Computed values

Compound & Symmetry & Theory & Magnetic moment per formula unit [μB] \\
\hline
CuMnBaAs₂ & P4/nmm & r2SCAN meta-GGA & 0.00 \\
Be₂ScP₂ & P3̄m1 & r2SCAN meta-GGA & 0.00 \\